Computed values

- orthorhombic Cu3VS2Te2 (Cmm2, no. 35): PET-OMAD-S (machine-learned potential) lowest q = 0 optical phonon frequency ν_opt (minus sign if imaginary) 67.67 1/cm, αV/3 (300 K) 10.06 ppm/K, Grüneisen parameter at room temperature 0.683, isobaric heat capacity at room temperature 184.16 J/(mol K), S(298.15 K) 262.72 J/(mol K)
- MgNi2Al (P4/mmm): r²SCAN lowest q = 0 optical phonon frequency ν_opt (minus sign if imaginary) 113.4 1/cm, αV/3 (300 K) 13.02 ppm/K, Grüneisen parameter at room temperature 1.753, isobaric heat capacity at room temperature 92.48 J/(mol K), S(298.15 K) 104.52 J/(mol K)
- Au2NiSn (R3m), +1.8% shear strain between [1-100] and [0001]: PBEsol+DMFT electronic heat capacity coefficient 7.020 mJ/(mol K²)
- orthorhombic Y3RhPt2In2Sn (Amm2, no. 38): r²SCAN ΔE_hull 0.0 meV/atom, atomisation energy per atom 5.21 eV per atom, DOS(EF) 0.66 per eV per atom, unrenormalised electronic heat capacity coefficient 13.95 mJ/(mol K²), ρ 9.55 g/cm^3, E_form (SOC) -1.071 eV per atom
- trigonal strontium astatide (SrAt2) (P-3m1, no. 164): r2SCAN+rVV10 vibrational contribution to the entropy at 50 K 50.7 J/(mol K), vibrational contribution to the entropy at 100 K 93.3 J/(mol K), vibrational contribution to the entropy at 200 K 142.5 J/(mol K), vibrational contribution to the entropy at 298 K 171.9 J/(mol K), vibrational contribution to the entropy at 600 K 223.8 J/(mol K), vibrational contribution to the entropy at 1000 K 261.9 J/(mol K)
- tetragonal MgIr2CoC (P4/mmm, no. 123): PBEsol+DMFT electronic heat capacity coefficient 19.575 mJ/(mol K²)
- monoclinic Fe3Sn4 (C2/m, no. 12), at 3 GPa: PBEsol+DMFT electronic heat capacity coefficient 88.76 mJ/(mol K²)
- hexagonal ScHfPt4In2 (P-6m2, no. 187): r²SCAN ΔE_hull 50 meV/atom, atomisation energy per atom 5.70 eV per atom, DOS(EF) 0.55 per eV per atom, unrenormalised electronic heat capacity coefficient 10.40 mJ/(mol K²), ρ 13.77 g/cm^3, E_form (SOC) -0.936 eV per atom
- hexagonal Mo3VS8 (P-6m2, no. 187), +0.75% biaxial strain in the (0001) plane: PBEsol+DMFT electronic heat capacity coefficient 12.53 mJ/(mol K²)
- orthorhombic Ca3Ag7Ge4 (Imm2, no. 44): r²SCAN ΔE_hull 44 meV/atom, atomisation energy per atom 3.29 eV per atom, DOS(EF) 0.27 per eV per atom, unrenormalised electronic heat capacity coefficient 9.0 mJ/(mol K²), ρ 6.84 g/cm^3
- monoclinic GeRuTe (P21/c, no. 14): r²SCAN vibrational contribution to the entropy at 50 K 6.6 J/(mol K), vibrational contribution to the entropy at 100 K 27.9 J/(mol K), vibrational contribution to the entropy at 200 K 67.2 J/(mol K), vibrational contribution to the entropy at 298 K 94.2 J/(mol K), vibrational contribution to the entropy at 600 K 144.9 J/(mol K), vibrational contribution to the entropy at 1000 K 182.7 J/(mol K)
- tetragonal CaCo2SiSb (I4mm, no. 107), +1.2% biaxial strain in the (001) plane: PBEsol+DMFT electronic heat capacity coefficient 12.465 mJ/(mol K²)
- cubic Ti3Te (Pm-3n, no. 223): PBEsol+DMFT electronic heat capacity coefficient 19.224 mJ/(mol K²)
- tetragonal Ni5Pt (P4/mmm, no. 123): r²SCAN ΔE_hull 62 meV/atom, atomisation energy per atom 4.82 eV per atom, DOS(EF) 1.30 per eV per atom, unrenormalised electronic heat capacity coefficient 18.36 mJ/(mol K²), ρ 11.77 g/cm^3, E_form (SOC) 0.004 eV per atom
- tetragonal La4FeRu3As4O4 (P-42m, no. 111): r²SCAN ΔE_hull 29 meV/atom, atomisation energy per atom 5.93 eV per atom, DOS(EF) 0.16 per eV per atom, unrenormalised electronic heat capacity coefficient 6.1 mJ/(mol K²), ρ 7.31 g/cm^3
- hexagonal Na3Y3(BO3)4 (P63mc, no. 186): r²SCAN heat capacity at constant volume (50 K) 62 J/(mol K), heat capacity at constant volume (100 K) 176 J/(mol K), heat capacity at constant volume (200 K) 304 J/(mol K), heat capacity at constant volume (298 K) 374 J/(mol K), heat capacity at constant volume (600 K) 475 J/(mol K), heat capacity at constant volume (1000 K) 517 J/(mol K)